Calculated properties

## Mg₅Pd₆Pt (space group Immm, #71)
r²SCAN results
total DOS at the Fermi energy calculated with SOC: 0.27 per eV per atom

## MoNiPdPt (space group P4mm, #99)
r²SCAN results
total DOS at the Fermi energy calculated with SOC: 0.71 per eV per atom

## LiTh₂Ir₄Si₃ (space group P4̄m2, #115)
r²SCAN results
total DOS at the Fermi energy calculated with SOC: 0.48 per eV per atom

## ZrTaRu₂ (space group P4/mmm, #123)
r²SCAN results
total DOS at the Fermi energy calculated with SOC: 0.76 per eV per atom
atomisation energy per atom including spin-orbit effects: 6.85 eV atom⁻¹